First-principles data

compound  functional  remark  result
Te61Si22In17 glass  r²SCAN+rVV10  a learned potential made the glass  mean Born charge (In) 2.70 e; mean Born charge (Si) 1.69 e; mean Born charge (Te) -1.33 e
SiO0.14N1.24 glass  r²SCAN+rVV10  a learned potential made the glass  mean Born charge (N) -2.44 e; mean Born charge (O) -2.04 e; mean Born charge (Si) 3.30 e
Al2O3-HfO2-Y2O3 glass (molar ratio 37.6:49.6:12.8)  r²SCAN+rVV10  a learned potential made the glass  mean Born charge (Al) 2.87 e; mean Born charge (Hf) 4.68 e; mean Born charge (O) -2.18 e; mean Born charge (Y) 3.74 e
Te45Se24Ge22Sb9 glass  r²SCAN+rVV10  a learned potential made the glass  mean Born charge (Ge) 2.41 e; mean Born charge (Sb) 2.85 e; mean Born charge (Se) -1.80 e; mean Born charge (Te) -0.75 e
non-crystalline silicon aluminum hafnium oxynitride (Al/(Si+Al+Hf) = 0.31, Hf/(Si+Al+Hf) = 0.29, N/(N+O) = 0.1)  r²SCAN+rVV10  a learned potential made the glass  mean Born charge (Al) 2.86 e; mean Born charge (Hf) 4.45 e; mean Born charge (N) -2.37 e; mean Born charge (O) -1.96 e; mean Born charge (Si) 3.35 e